First-principles data

B$_2$TeSe in P$\bar{3}$m1 by HSE06+D3 => magnetic moment per formula unit 0.00 μB
LiCu$_2$PS$_4$ in I$\bar{4}$2m by HSE06 => magnetic moment per formula unit 0.00 μB